{"compound": "PtAg2Tl2O6", "space_group": "#12", "method": "DFT (r2SCAN)", "E(VB) − E(VB−1) [eV]": 0.08}
{"compound": "PdMn2Nb3", "space_group": "#123", "method": "hybrid DFT (HSE06)", "formation energy per atom [eV atom⁻¹]": 0.3}
{"compound": "LaMgIn", "space_group": "P-62m", "method": "DFT (r2SCAN)", "magnitude of CQ(Mg) [MHz]": 1.64, "highest pure quadrupole resonance frequency of magnesium [MHz]": 0.487}
{"compound": "Pd2Li", "space_group": "#166", "method": "DFT (r2SCAN)", "formation energy per atom [eV atom⁻¹]": -0.3}
{"compound": "V2PtBaO8", "space_group": "#147", "system": "temperature: 300 K", "method": "DFT (r2SCAN)", "50% quantile of the κL-weighted phonon frequency distribution [cm⁻¹]": 49, "90% quantile of the κL-weighted phonon frequency distribution [cm⁻¹]": 312}
{"compound": "amorphous Ge20As19Te61", "method": "r2SCAN+rVV10", "remark": "a learned potential made the glass; its conductivities tend to be high", "k_min(300 K) in the Cahill-Pohl model [W/m·K]": 0.26, "high-temperature amorphous limit of thermal conductivity (Cahill–Pohl) [W/m·K]": 0.27, "longitudinal sound velocity [km s⁻¹]": 2.37, "shear wave velocity [km s⁻¹]": 1.28}
{"compound": "amorphous (SiO2)0.671(B2O3)0.22(ZrO2)0.11", "method": "r2SCAN+rVV10", "remark": "a learned potential made the glass", "electronic contribution to the dielectric constant": 2.27, "static relative permittivity": 4.24}
{"compound": "orthorhombic Ba2SiO4", "space_group": "Pnma", "method": "r2SCANh", "calculated smallest direct gap [eV]": 6.25}